When ZnGeO2 in P4/nmm is calculated with rev-vdW-DF2, the volume of the conventional unit cell (8 atoms) is 108.9 Å³. We ran PET-OMat-S (machine-learned potential) on orthorhombic CaPb4S5 in Immm, #71 and found that its unit cell volume (Z = 2) is 528.4 Å³. We ran DFT-LDA on CdHgZn2Te4 in Cm and found that its unit-cell volume is 485.6 Å³ and its number of atoms in the cell is 16. When AuCu3-type ScIn3 is calculated with r2SCAN+rVV10, the unit cell volume is 89.12 Å³ and the number of atoms in the cell is 4. We ran r2SCAN meta-GGA on tetragonal FrTl2NbS4 in I-42m, #121 and found that its unit cell volume is 521.6 Å³ and its number of atoms in the cell is 16. We ran r2SCAN+rVV10 on monoclinic NaGeSbO5 in C2/c, #15 and found that its conventional cell volume is 390.1 Å³ and its number of atoms in the cell is 32. When monoclinic AgAl3 in C2/m, #12 is calculated with PBE+D3(BJ), the volume of the unit cell is 128.8 Å³ and the number of formula units Z is 2. When cubic ZrCd3 in Pm-3m, #221 is calculated with r2SCAN+rVV10, the unit cell volume is 83.37 Å³ and the number of atoms in the cell is 4.